We ran r²SCAN+rVV10 on melt-quenched amorphous C55H33Si12 (ρ = 2.372 g/cm³) (remark: a learned potential made the glass; the glass is under strong stress) and found that its hydrostatic pressure is 12.5 GPa.
When melt-quenched amorphous C72H28 (ρ = 2.044 g/cm³) is calculated with r²SCAN+rVV10 (remark: a learned potential made the glass), the hydrostatic pressure is 5.2 GPa.
When amorphous B75N15Si10 at 2.677 g/cm³ is calculated with r²SCAN+rVV10 (remark: a learned potential made the glass), the hydrostatic pressure is 3.3 GPa.
When amorphous B45N40H15 at 2.411 g/cm³ is calculated with r²SCAN+rVV10 (remark: a learned potential made the glass), the hydrostatic pressure is 3.3 GPa.